Computed values

According to r2SCAN, Ag2BeSiO4 in I-4 has a unit cell volume of 177.9 Å³, a number of atoms in the cell of 16 and a volume per atom of 11.12 Å³.
According to PBEsol, RuMn in Pmma has a volume of the conventional unit cell of 47.56 Å³ and a number of formula units Z of 2.
At the PBE level, In3Ag3Cd2 in P-6m2 shows a cell volume V of 175.0 Å³ and a number of atoms in the cell of 8.
At the r²SCAN+SOC level, Th4N4BrF3 in I4mm shows a volume of the conventional unit cell (Z = 2) of 428.1 Å³.